Crystal, Symmetry, Method, Remark, Hole effective mass (harmonic mean over directions) [mₑ]
tetragonal K2HfBrI5, No. 107, TASK, doubtful, 0.849
C18H10Cl2, P-1, r2SCAN+rVV10, -, 3.175